glassy AsSeS (atomic ratio As:Se:S = 19:37:44) / r2SCAN+rVV10 (remark: a learned potential made the glass) / density 3.31 g/cm³
orthorhombic Cd4OS3 (Pmn21) / r2SCAN / density 5.13 g/cm³ / energy above competing phases 37 meV/atom / cohesive energy 2.88 eV/atom
hexagonal Zr3Ir2Zn3 (P-62m) / r2SCAN / states at Fermi level with spin-orbit coupling 0.58 per eV per atom / cohesive energy with spin-orbit coupling 4.83 eV/atom
Ni3Cr2Sb(PO4)6 (R3) / r2SCAN+U / formation energy -2.07 eV per atom
tetragonal B2PAs (I-42d) / PBEsol / volume 12.5 Å³ per atom
tetragonal TiIr2Pt (P4/mmm) / r2SCAN / states at Fermi level with spin-orbit coupling 0.36 per eV per atom / cohesive energy with spin-orbit coupling 6.47 eV/atom
rhombohedral Y2Ti4O11 (R-3c) / r2SCAN / magnetic moment 0.00 μB per atom
Hf5Sn3 on α-Ga2O3(0001) / r2SCAN / interface energy -4.18 J/m²
rhombohedral GaF3(0001)/rhombohedral Ga2O3(0001), fit 2 / r2SCAN+rVV10 / work of separation 1.78 J/m² / shortest distance across 1.93 Å / interface dipole 2.26 eV
glassy Zn24.1Mg9.8Hf7.1Sn3.6O55.4 / r2SCAN with HSE06's shift (remark: a learned potential made the glass) / refractive index at 633 nm 1.962
tetragonal Nb2PtAu (P4/mmm) / r2SCAN / volume 16.7 Å³ per atom
monoclinic CuMg3AlTe5 (P21) / HSE06 / calculated band gap 2.73 eV
orthorhombic La2NiIr2 (Immm) / r2SCAN / interband ε2 (3 eV) 14 / interband ε2 (5 eV) 9.1
orthorhombic CaSiN2 (Pna21) / r2SCAN / distance to the next valence band 0.32 eV
Fr3Lu(PO4)2 (P-3m1), Zr on Lu's site / DD-RSH-CAM / transition level above valence band (+1/0) 6.18 eV / transition level below conduction band (+1/0) 2.05 eV / transition level above valence band (0/-1) 7.60 eV / transition level below conduction band (0/-1) 0.63 eV
tetragonal KAlTe2 (I-42d) / PBEsol (remark: without LO-TO splitting) / highest zone-center phonon 332 cm⁻¹
monoclinic La2WO4(TeO3)2 (C2/c) / r2SCAN / elastic constant (C46) 7.4 GPa
cubic Cs2KPuBr6 (Fm-3m) / r2SCAN+U / magnetisation 0.14 T
tetragonal MgSnO3 (I4/mcm) / r2SCAN / electrons per atom (filled shells, Sn 5s) 0.6 / band centre from the valence band top (filled shells, Sn 5s) -6.76 eV / electrons per atom (filled shells, Sn 5p) 0.9 / band centre from the valence band top (filled shells, Sn 5p) -4.06 eV / electrons per atom (filled shells, O 2p) 5.2 / band centre from the valence band top (filled shells, O 2p) -2.22 eV
MgBeSi2P4 (I-4), P vacancy / r2SCAN with HSE06 band edges (remark: further charges may be stable) / zero phonon line (electron capture at charge +1) 1.05 eV / relaxation energy (electron capture at charge +1) 0.26 eV / mean phonon energy (electron capture at charge +1) 38 meV / lower bound on the Huang Rhys factor (electron capture at charge +1) 6.7 / classical barrier to nonradiative capture (electron capture at charge +1) 0.61 eV / emission peak if radiative (electron capture at charge +1) 0.79 eV
hexagonal W2Se3S (P-6m2) / r2SCAN+rVV10 / gap slope with pressure -14.9 meV/GPa / calculated gap slope with log volume 0.59 eV / calculated least direct gap slope with log volume -1.17 eV / hydrostatic bulk modulus 39.8 GPa
tetragonal LuZnSn2 (P4/nmm) / PBEsol+SOC / phonon energy below which half of the resistivity at 77 K lies 8.1 meV
hexagonal NbSe2(0001)/orthorhombic Ca2GeO4(101) / r2SCAN+rVV10 / shortest distance across 2.96 Å / interface dipole 1.29 eV
triclinic NaBi15O8F32 (P1) / r2SCAN+rVV10 / shear modulus 30 GPa / Young's modulus 77 GPa
NdRuAsO (P4/nmm) / HSE06 / undoped Seebeck coefficient (a, 300 K) 1 μV/K / undoped Seebeck coefficient (a, 600 K) 3 μV/K / undoped Seebeck coefficient (a, 900 K) 5 μV/K / undoped Seebeck coefficient (c, 300 K) -9 μV/K / undoped Seebeck coefficient (c, 600 K) -5 μV/K / undoped Seebeck coefficient (c, 900 K) 10 μV/K
monoclinic NbTeSe4 (C2/c) / r2SCAN+rVV10 / interband ε2 (0.5 eV) 29 / interband ε2 (0.75 eV) 18 / interband ε2 (1 eV) 15 / interband ε2 (1.25 eV) 16 / interband ε2 (1.5 eV) 15 / interband ε2 (2 eV) 17
monoclinic MgIrP (P21/c) / r2SCAN / nearest neighbours (Ir–P) 2.28 Å / nearest neighbours (Mg–Ir) 2.77 Å
orthorhombic Zn2In3Ga9 (Immm) / r2SCAN / mean Bader charge (Zn) 0.03 e / mean Bader charge (In) 0.31 e / mean Bader charge (Ga) -0.11 e
monoclinic Ag2Ga2Te3Se (C2) / r2SCAN+rVV10 / calculated least direct gap 0.77 eV / calculated band gap with spin-orbit coupling 0.63 eV
Ca2Bi2Se5 (P-3m1), holes / HSE06+SOC / highest power factor over relaxation time (300 K) 2.4 ×10¹⁰ W/(m K² s) / highest power factor over relaxation time (600 K) 4.8 ×10¹⁰ W/(m K² s)
triclinic C16H8N2 (P-1), P = 1 GPa / SCC-DFTB+LJ (tight binding) (remark: doubtful) / electron effective mass 9.21 electron masses
monoclinic InAlTe2 (Cm) / rVV10 (remark: without LO-TO splitting) / highest zone-center phonon 327 cm⁻¹